Calculated properties

r2SCAN's bands with HSE06's correction to the gap (with spin-orbit coupling) run on tetragonal CsSn (P42/nmc), temperature: 300, doping: 20 finished: theoretical bandgap including spin-orbit coupling (negative if the bands overlap) = 1.56 eV